DFT results

We ran r²SCAN+D3(BJ) on cubic NbTa3K4O12 (Im-3m) and found that its computed Eg is 2.43 eV.

We ran PET-OMat-S (machine-learned potential) on monoclinic CaAsPN4 (Cc) and found that its ΔEf is -0.44 eV/atom.